[r2SCAN shifted to the HSE06 gap] Ca(OH)F (Pmn21): direct absorption onset at α = 1 μm⁻¹ = 6.99 eV, theoretical optical absorption onset relative to Eg = 0.05 eV, direct absorption onset at α = 10 μm⁻¹ = 8.70 eV, direct optical absorption coefficient α at λ = 589 nm = 0.00 per μm, theoretical maximum power conversion efficiency of a 0.5 μm thick solar cell from direct absorption = 0.0 %